1. intermetallic HfBi (#129): r2SCAN+rVV10 exfoliation energy (E_exf) 30.3 meV/Å², E_exf (no vdW term) 9.04 meV/Å²
2. barium palladium indium phosphide Ba2Pd6InP (#166): r²SCAN interband imaginary permittivity ε″ at 0.5 eV 37, interband imaginary permittivity ε″ at 0.75 eV 40, interband imaginary permittivity ε″ at 1 eV 33, interband imaginary permittivity ε″ at 1.25 eV 24, interband imaginary permittivity ε″ at 1.5 eV 18, interband imaginary permittivity ε″ at 2 eV 15
3. mercury zinc sulfide Hg2Zn5S7 (#119): Stillinger-Weber (force field) bulk modulus K 76 GPa
4. CaIrGaSn (Amm2): HSE06 calculated electronic band gap 0.0 eV